With r²SCAN+rVV10, we obtain for triclinic C12H14O2 (P-1, triclinic) a volume of 8.5 Å³/atom. Calculations on cubic Cs4Ca3InCl12 (Im-3m, cubic) with r²SCAN+rVV10 yield an electron effective mass of 2.80 m_e. With r²SCAN, we obtain for CoNi14Pt (Amm2) a mean Bader basin volume (Co) of 10.1 Å³, a mean Bader basin volume (Ni) of 10.6 Å³ and a mean Bader basin volume (Pt) of 16.0 Å³. Calculations on tetragonal W4Mo3Cr (P4/mmm, tetragonal) with r²SCAN yield a reflectance (450 nm) of 58 %, a reflectance (550 nm) of 55 %, a reflectance (633 nm) of 54 % and a reflectance (650 nm) of 55 %. With r²SCAN, we obtain for the (100) surface of TaRuP (Pnma) (ending in P over Ru) an outer atoms move out from slab middle (P) of -0.23 Å. Calculations on orthorhombic C4H4CuN4O6 (Pmna, orthorhombic) with r²SCAN+rVV10 shifted to the HSE06 gap yield a refractive index at 589 nm (along a) of 1.72, a refractive index at 589 nm (along b) of 1.75 and a refractive index at 589 nm (along c) of 1.83. Calculations on monoclinic ZnInGa3 (Cm, monoclinic) with HSE yield a density of states within about 0.2 eV of the Fermi level of 0.349 states/eV per atom. With r²SCAN + spin-orbit coupling, we obtain for holes in monoclinic AgMgGaTe3 (Cm, monoclinic) (remark: The undoped crystal's own electrons and holes change the coefficient by 10 μV/K or more up to 10¹⁸ per cm³ at 600 K and up to 10¹⁹ at 900 K, and the second set's often at heavier doping and lower temperature too. Those values, of which some even have their sign reversed, hang on the gap, and on giving electrons and holes the same relaxation time. r2SCAN usually makes a gap too narrow. HSE06 gives these bands a gap of 0.97 eV) a Seebeck coefficient at 300 K (doping 1e+18 per cm³) of 511 μV/K, a Seebeck coefficient at 300 K (doping 1e+19 per cm³) of 318 μV/K, a Seebeck coefficient at 300 K (doping 1e+20 per cm³) of 143 μV/K and a Seebeck coefficient at 300 K (doping 1e+21 per cm³) of 25 μV/K. With r²SCAN+D4, we obtain for Cs2RbKI4 (Cmmm) a mean electronic relative permittivity of 2.669 and a long-wavelength refractive index (mean over directions) of 1.634. Calculations on orthorhombic LaZnAl (Pnma, orthorhombic) with r²SCAN yield a plasma frequency of 2.16 eV, a rms Fermi velocity of 3.78 ×10⁵ m/s, a resistivity times mean free path of 43.4 ×10⁻¹⁶ Ω m², a lowest plasma frequency of 2.06 eV, a highest plasma frequency of 2.26 eV and a resistivity times mean free path along best axis of 41.4 ×10⁻¹⁶ Ω m². With r²SCAN+rVV10, we obtain for triclinic C22H24N4NiO8 (P-1, triclinic) an elastic constant (C24) of 20.8 GPa, an elastic constant (C25) of -7.2 GPa, an elastic constant (C26) of -7.6 GPa, an elastic constant (C34) of 7.9 GPa, an elastic constant (C35) of -2.1 GPa and an elastic constant (C36) of -2.4 GPa. With r²SCAN+rVV10, we obtain for monoclinic Tl2CeNpSe4 (P2/m, monoclinic) an electron mass (along b) of 6.6 m_e, an electron mass (at 3° from [10−1]) of 10 m_e and an electron mass (at 8° from [101]) of 17 m_e.